{"formula": "Ba2CuAu3Bi4", "sg": "P-4m2", "xc": "r²SCAN+rVV10", "bulk resistivity times mean free path along the axis where the product is largest [×10⁻¹⁶ Ω m²]": 78.8}
{"formula": "SrIr2Zn3", "sg": "Cmcm", "xc": "DFT-r2SCAN", "g(E_F) [per eV per atom]": 0.51}
{"formula": "Li4Ba3As4", "sg": "Immm", "case": "temperature: 300 K", "xc": "DFT-r2SCAN", "κ_L ∥ a (within one 100 nm grain) [W/mK]": 1.5, "intragrain lattice thermal conductivity along b for a grain size of 100 nm [W/mK]": 1.1, "lattice contribution to the thermal conductivity along c within one grain of size 100 nm [W/mK]": 0.82}
{"formula": "Sr2NiO3Cl", "sg": "P4/nmm", "xc": "DFT-r2SCAN", "formation energy per atom [eV per atom]": -2.35}
{"formula": "Ba6Ga5N", "sg": "R-3c", "case": "(10-14) surface", "xc": "DFT-r2SCAN", "remark": "on (10−14), with the saddle 0.01 eV below the gas", "activation barrier E_a for dissociative adsorption of NH3(g) calculated with the r2SCAN functional [eV]": 0.00}
{"formula": "Mo5Si3 deposited on Si(111), with Be segregated at the interface", "xc": "DFT-r2SCAN", "γ_int [J/m2]": 1.29}
{"formula": "β-Zn2V2O7", "sg": "C2/m", "xc": "DFT-r2SCAN", "hole polaron level depth (ε_pol − E_VBM) [eV]": 1.73, "energy gain upon hole self-trapping [eV]": 0.334}
{"formula": "α2-Ti3Al(0001) on trigonal CaZn2As2(0001)", "xc": "r²SCAN+rVV10", "remark": "this method failed a lab check: work of separation", "work of separation [J/m2]": 2.19}
{"formula": "MnPd2Pb", "sg": "Fm-3m", "case": "biaxially strained by -1.2% in the (001) plane", "xc": "PET-OMat-S (machine-learned potential)", "lowest zone-center optical phonon frequency (negative if imaginary) [1/cm]": 84.33}
{"formula": "scandium niobate", "sg": "Pnc2", "xc": "HSE06+BSE", "lowest direct exciton binding energy [eV]": 0.545, "photon energy of the first optically allowed exciton resonance [eV]": 4.382, "BSE refractive index at 589 nm": 2.362}
{"formula": "a-Si-Ti-O (cation ratio Si:Ti = 95:5)", "xc": "r²SCAN+rVV10", "remark": "a learned potential made the glass; the cells have voids; this method failed its lab check; its conductivities tend to be low", "thermal conductivity at 300 K from Allen-Feldman theory [W/mK]": 0.935, "thermal diffusivity κ/(ρc) at 300 K [mm²/s]": 0.574}
{"formula": "Nb2NiPd9", "sg": "P4/mmm", "xc": "DFT-r2SCAN", "niobium 4d density of states at the Fermi energy per eV per niobium atom": 0.49, "nickel 3d density of states at the Fermi energy per eV per nickel atom": 1.95, "palladium 4d density of states at the Fermi energy per eV per palladium atom": 0.11}
{"formula": "Pr6RuBr10", "sg": "P-1", "xc": "r²SCAN+rVV10", "occupation n_5d per Pr atom": 1.9, "centre of gravity of the occupied Pr 5d states with respect to the top of the valence band [eV]": -3.14, "occupation n_4d per Ru atom": 7.3, "centre of gravity of the occupied Ru 4d states with respect to the top of the valence band [eV]": -2.18, "occupation n_4p per Br atom": 5.4, "centre of gravity of the occupied Br 4p states with respect to the top of the valence band [eV]": -4.82}
{"formula": "ordered BaMg0.75Zn0.25", "sg": "P4/mmm", "xc": "DFT-r2SCAN", "remark": "metallic, and in good metals electrons carry most of the heat", "bulk-to-shear modulus ratio": 1.49, "longitudinal elastic wave velocity (v_l) [km s⁻¹]": 3.07, "shear-wave speed c_s [km s⁻¹]": 1.83, "average sound speed v_avg [km s⁻¹]": 2.02, "Debye temperature [K]": 176, "theoretical minimum κ_L [W/mK]": 0.32}
{"formula": "Cs2AuF6", "sg": "C2/m", "xc": "DFT-r2SCAN", "net magnetization [μ_B/atom]": 0.00}
{"formula": "silver dichromate", "sg": "P-1", "case": "conduction electrons", "xc": "HSE06+SOC", "peak relaxation-time-normalized power factor at 300 K [×10¹⁰ W/(m K² s)]": 11, "peak relaxation-time-normalized power factor at 600 K [×10¹⁰ W/(m K² s)]": 14, "peak relaxation-time-normalized power factor at 900 K [×10¹⁰ W/(m K² s)]": 15}
{"formula": "barium antimonate", "sg": "P-31m", "case": "temperature: 600 K", "xc": "DFT-r2SCAN", "κ_L along a [W/mK]": 5.1, "κ_L,b [W/mK]": 5.1, "κ_L along c [W/mK]": 2.0}
{"formula": "ZrNb2Fe5", "sg": "P6_3mc", "xc": "DFT-r2SCAN", "bulk elastic modulus [GPa]": 153}
{"formula": "Mo2RhPt", "sg": "Pmmm", "xc": "MS-PBEl", "electronic DOS in a window of about ±0.2 eV centered on the Fermi energy [states/eV per atom]": 0.652, "Fermi velocity averaged over the Fermi surface [10⁵ m/s]": 4.629}
{"formula": "Na2ZrBr6", "sg": "R-3", "xc": "r²SCAN+rVV10", "rigidity modulus [GPa]": 8, "elastic modulus [GPa]": 21}
{"formula": "Ge4CuSSe4", "sg": "R3m", "xc": "DFT-r2SCAN", "remark": "doubtful: it relaxed to a cell whose proportions differ from the given one's by over 8%", "c33 [GPa]": 18.17, "c44 [GPa]": 5.82, "Poisson's ratio (Hill)": 0.320, "longitudinal wave velocity of the polycrystalline aggregate [km s⁻¹]": 3.012, "transverse wave speed c_T in a polycrystalline solid [km s⁻¹]": 1.550, "θ_D from the mean sound velocity [K]": 181.6}
{"formula": "In3Ga3P5As", "sg": "P3m1", "case": "-2% uniaxial deformation along [1-100]", "xc": "PET-MAD-S 1.6 (machine-learned potential)", "atomic volume [Å3/atom]": 23.2}
{"formula": "Mo2As2P", "sg": "Cm", "xc": "DFT-HSE06", "electronic DOS in a window of about ±0.4 eV centered on the Fermi energy [states/eV per atom]": 0.250, "ΔH_mix relative to Mo2P3 (C2/m) and Mo2As3 (C2/m) [meV per atom]": 5.872}
{"formula": "CaCo2Si2", "sg": "I4/mmm", "xc": "DFT-PBEsol", "electronic DOS in a window of about ±0.4 eV centered on the Fermi energy [states/eV per atom]": 0.500, "maximum phonon frequency at Γ (simulation cell) [1/cm]": 403.5}